First-principles data

| compound | space group | functional | result |
|---|---|---|---|
| Hg4STe3 | P-4m2 | PET-MAD-S 1.6 (machine-learned potential) | volume of the conventional unit cell 264.2 Å³; number of formula units Z 1 |
| Li2ZrBr4Cl2 | Cc | r²SCAN | volume of the conventional unit cell (36 atoms) 966.6 Å³ |
| NbRuRhAl | P4mm | r²SCAN | unit cell volume 58.17 Å³; number of atoms in the cell 4; volume per atom 14.54 Å³ |
| Ca4Ni3(CN)2C | C2/m | r²SCAN | volume of the unit cell (24 atoms) 355.7 Å³ |
| SrPt3Au9 | C2/m | r²SCAN | volume of the unit cell 488.5 Å³; number of formula units Z 2 |
| Pm3AuO6 | P-1 | r²SCAN | cell volume 147.4 Å³; number of atoms in the cell 10 |
| ordered CdS0.25Se0.75 | R-3m | PET-OMat-S (machine-learned potential) | unit-cell volume (hexagonal axes, 24 atoms) 552.2 Å³ |
| Ba3Mo2O9 | R-3c | r2SCAN+rVV10 | cell volume (hexagonal axes) 1214 Å³; number of formula units Z 6; volume per atom 14.45 Å³ |
| Ti2Bi5S12 | C2/m | r²SCAN | cell volume 918.6 Å³; number of atoms in the cell 38; volume per atom 24.17 Å³ |
| Ni3PbBiS2 | R-3m | r²SCAN | cell volume V (hexagonal axes) 371.1 Å³; number of atoms in the cell 21 |
| Ti2Sn3S4Se6 | Cm | PET-OMat-S+D3(BJ) (machine-learned potential) | cell volume V (Z = 2) 679.7 Å³ |
| ordered Mg0.25Cd0.25Hg0.25Zn0.25Te | C2 | GGA-PBE | cell volume V (16 atoms) 546.4 Å³ |
| ordered Ga0.8Al0.2P | I-4 | LDA | unit cell volume 395.0 Å³; number of atoms in the cell 20; volume per atom 19.75 Å³ |
| barium titanium trisulfide | R-3c | LDA | unit cell volume (hexagonal axes) 631.7 Å³; number of atoms in the cell 30; volume per atom 21.06 Å³ |
| niobia | Pmmn | LDA | unit cell volume 190.0 Å³; number of formula units Z 2 |
| Pr2Co3Ga9 | Cmcm | GGA-PBE | unit cell volume 934.1 Å³; number of atoms in the cell 56; volume per atom 16.68 Å³ |
| Co3Zn2Sn | P-3m1 | r²SCAN | unit cell volume 75.26 Å³; number of formula units Z 1 |
| Au3Sn2 | P-3m1 | r²SCAN | unit cell volume (5 atoms) 112.2 Å³; volume per atom 22.44 Å³ |
| Ba2Li2CS | P-6m2 | PET-MAD-S 1.6 (machine-learned potential) | unit cell volume 131.0 Å³; number of atoms in the cell 6; volume per atom 21.83 Å³ |
| HgCdTe2 | Cm | r2SCAN-L | unit cell volume 575.3 Å³; number of formula units Z 4 |
| vacancy-ordered double perovskite cesium hexabromotellurate(IV) | - | HSE06+D3 | volume of the unit cell (Z = 4) 1257 Å³; volume per atom 34.92 Å³ |
| ordered GeSe0.8S0.2 | C2/m | r2SCAN+rVV10 | unit cell volume 427.6 Å³; number of atoms in the cell 20 |
| Mg2AlO4 | I4/mmm | GGA-PBEsol | unit cell volume 138.7 Å³; number of formula units Z 2 |
| Ba16CrGe16Si15 | R3 | r²SCAN | conventional cell volume (hexagonal axes) 3856 Å³; number of atoms in the cell 144 |